Simulation summary

We ran r2SCAN on the 119Sn Mössbauer spectrum of Cu2MnSnSe2S2 [C2] and found that its Sn Mössbauer isomer shift with respect to CaSnO3 or SnO2 is 1.78 mm/s, its electric quadrupole splitting at the tin nucleus is 0.15 mm/s, its zz component of the Sn electric-field-gradient tensor in its principal axis system is -1.66 ×10²¹ V/m² and its asymmetry parameter η of the Sn EFG tensor is 0.81.

We ran r2SCAN+rVV10 on the 119Sn Mössbauer spectrum of YAuSnTe3 [P21/m] and found that its Sn Mössbauer isomer shift with respect to CaSnO3 or SnO2 is 3.76 mm/s, its electric quadrupole splitting at the tin nucleus is 0.55 mm/s, its zz component of the Sn electric-field-gradient tensor in its principal axis system is -6.21 ×10²¹ V/m² and its asymmetry parameter η of the Sn EFG tensor is 0.66.

When the 119Sn Mössbauer spectrum of indium tin sulfide (In3SnS6) [P21/m] is calculated with r2SCAN+rVV10, the Sn Mössbauer isomer shift with respect to CaSnO3 or SnO2 is 2.60 mm/s, the electric quadrupole splitting at the tin nucleus is -0.48 mm/s, the zz component of the Sn electric-field-gradient tensor in its principal axis system is 5.49 ×10²¹ V/m² and the asymmetry parameter η of the Sn EFG tensor is 0.58.

When the 119Sn Mössbauer spectrum of palladium tin telluride (Pd2SnTe3) [P-3m1] is calculated with r2SCAN+rVV10, the Sn Mössbauer isomer shift with respect to CaSnO3 or SnO2 is 2.83 mm/s, the electric quadrupole splitting at the tin nucleus is 0.12 mm/s, the zz component of the Sn electric-field-gradient tensor in its principal axis system is -1.43 ×10²¹ V/m² and the asymmetry parameter η of the Sn EFG tensor is 0.00.

When the 119Sn Mössbauer spectrum of Sr2Pd2Sn [C2/c] is calculated with r2SCAN, the Sn Mössbauer isomer shift with respect to CaSnO3 or SnO2 is 1.80 mm/s, the electric quadrupole splitting at the tin nucleus is -0.10 mm/s, the zz component of the Sn electric-field-gradient tensor in its principal axis system is 1.07 ×10²¹ V/m² and the asymmetry parameter η of the Sn EFG tensor is 0.70.

When the 119Sn Mössbauer spectrum of neptunium tin chloride (Np2SnCl8) [C2/m] is calculated with r2SCAN+rVV10, the Sn Mössbauer isomer shift with respect to CaSnO3 or SnO2 is 4.37 mm/s, the electric quadrupole splitting at the tin nucleus is -0.70 mm/s, the zz component of the Sn electric-field-gradient tensor in its principal axis system is 8.43 ×10²¹ V/m² and the asymmetry parameter η of the Sn EFG tensor is 0.09.

We ran r2SCAN+rVV10 on the 119Sn Mössbauer spectrum of calcium lead tin telluride (Ca2PbSnTe4) [P4/mmm] and found that its Sn Mössbauer isomer shift with respect to CaSnO3 or SnO2 is 3.59 mm/s, its electric quadrupole splitting at the tin nucleus is -0.08 mm/s, its zz component of the Sn electric-field-gradient tensor in its principal axis system is 0.94 ×10²¹ V/m² and its asymmetry parameter η of the Sn EFG tensor is 0.00.

When the 119Sn Mössbauer spectrum of thallium copper tin bromide (Tl3Cu2SnBr9) [P-3m1] is calculated with r2SCAN+rVV10, the Sn Mössbauer isomer shift with respect to CaSnO3 or SnO2 is 2.36 mm/s, the electric quadrupole splitting at the tin nucleus is 0.02 mm/s, the zz component of the Sn electric-field-gradient tensor in its principal axis system is -0.196 ×10²¹ V/m² and the asymmetry parameter η of the Sn EFG tensor is 0.00.